r2SCAN+U gives NbV$_{3}$O$_{8}$ (Cmmm) a net moment per formula unit of 4.00 μB. r²SCAN gives ScNi$_{4}$Zn (F$\bar{4}$3m) a total spin moment of 0.00 μB per formula unit. r²SCAN predicts that TbH2O2Cl (P21/m) (remark: not the ground state) has a magnetic moment of 6.0 μB per formula unit. r2SCAN+rVV10 gives KAmS$_{2}$ (R$\bar{3}$m) a magnetic moment of 6.0 μB per formula unit. r2SCAN+U predicts that Rb$_{5}$Ni$_{2}$Pd$_{3}$F$_{15}$ (R$\bar{3}$m) has a total spin moment per formula unit of 0.00 μB. revTPSS gives FeCoNi (I4mm) a net magnetic moment of 5.13 μB/formula unit. r²SCAN gives CaIrIn4 (Pmma) a net magnetic moment of 0.00 μB/formula unit. PBE+D3 gives PbFeO(BO$_{3}$) (Pnma) (remark: D3 may have made this false; in its own antiferromagnetic order) a magnetic moment of 0.00 μB/formula unit. r²SCAN gives HfTiTa$_{2}$O$_{8}$ (I4/mmm) (remark: another spin order may be lower) a magnetic moment of 1.16 μB per formula unit. r2SCAN+rVV10 gives Cs$_{2}$NaInAs$_{2}$ (Ibam) a magnetic moment of 0.00 μB/formula unit. r²SCAN gives Ti$_{2}$Nb$_{3}$C (P$\bar{1}$) a total spin moment per formula unit of 0.00 μB. r²SCAN gives SnSiO$_{4}$ (P2$_{1}$/c) a magnetic moment of 0.00 μB/formula unit. PBEsol+SOC predicts that GdCo2Si2 (I4/mmm) has a magnetic moment of 0.00 μB/formula unit. r²SCAN gives Ba$_{2}$Sc$_{6}$Te$_{9}$ (P$\bar{6}$2m) (remark: the magnetic order is undecided) a total magnetic moment of 0.00 μB per formula unit. HSE06 predicts that Ag$_{2}$Zn$_{3}$SiO$_{6}$ (P31m) has a magnetic moment of 0.00 μB per formula unit. r²SCAN predicts that TiZr$_{2}$Ga$_{2}$ (P4/mbm) (remark: other calculations of this phase find no net moment) has a net moment per formula unit of 2.20 μB.